First-principles data

Formula	Symmetry	Functional	Result
TiNb3Se8	P-3m1	rev-vdW-DF2	cell volume V (12 atoms) 259.5 Å³
Mg3Al2Se6	R3	r²SCAN+rVV10	conventional cell volume (hexagonal axes, 33 atoms) 859.6 Å³
π-phase Mg3FeAl9Si5	-	r²SCAN	volume of the conventional unit cell 294.7 Å³; number of formula units Z 1
La4PdAuSn8	Cm	MACE-MPA-0 (machine-learned potential)	volume of the conventional unit cell 777.9 Å³; number of atoms in the cell 28
In2AlSb3	I-4m2	r²SCAN+rVV10	cell volume 392.3 Å³; number of atoms in the cell 12
BiSF	P3m1	vdW-DF-cx	unit cell volume (3 atoms) 59.80 Å³
Sc6Pt5	Immm	r²SCAN	volume of the unit cell (Z = 2) 414.5 Å³
Ca2Hf3O8	C2/m	HSE06	unit-cell volume (Z = 2) 367.9 Å³; volume per atom 14.15 Å³
double perovskite Ba2CdTeO6	-	r²SCAN+rVV10	volume of the unit cell (Z = 4) 579.6 Å³
Al4Sb3Bi	Cm	PET-OMat-S (machine-learned potential)	unit cell volume (32 atoms) 993.9 Å³; volume per atom 31.06 Å³
RuGaF6	R-3	HSE06	volume of the conventional unit cell (hexagonal axes, Z = 3) 299.4 Å³
CaPd9In2	P4/mmm	r²SCAN	volume of the unit cell 196.4 Å³; number of formula units Z 1